When LuOs2Si2 (I4/mmm) is calculated with DFT (r2SCAN), the total magnetic moment is 0.00 μB per formula unit.
When Al5AsP4 (Cmc21, orthorhombic) is calculated with HSEsol, the total magnetic moment is 0.00 μB/formula unit.
We ran DFT (r2SCAN) on U2O2Se (P-3m1, trigonal) and found that its total spin moment is 0.00 μB/formula unit.
We ran DFT (r2SCAN) on BaPt3Zn2P2 (P-3m1, trigonal) and found that its total spin moment is 0.00 μB/formula unit.
When HfVN2 (I41/amd, tetragonal) is calculated with DFT (r2SCAN), the net moment is 0.00 μB/formula unit.
When CeRh2Si (Cmcm) is calculated with DFT (PBE), the net moment is 0.51 μB/formula unit.
When CaCd(SeCN)4 (C2, monoclinic) is calculated with DFT (r2SCAN), the magnetic moment is 0.00 μB/formula unit.
We ran MS-B86bl on Co3CuAg4 (P3m1, trigonal) (remark: another spin order may be lower) and found that its net moment per formula unit is 5.7 μB.